Simulation summary

Tc in Im-3m by r2SCAN meta-GGA -> conventional cell volume 28.78 Å³, number of atoms in the cell 2
ordered Zr₅Al₀.₅Ga₀.₅Si₃ in P3̄1m by PET-MAD-S 1.6 (machine-learned potential) -> volume of the unit cell (18 atoms) 333.4 Å³
Li₃Se₂TaTe₂ in F4̄3m by MACE-MPA-0 (machine-learned potential) -> cell volume 2149 Å³, number of atoms in the cell 64, volume per atom 33.58 Å³
Al2GeSiO7 in Cm by DFT (PBE) -> cell volume V (22 atoms) 237.2 Å³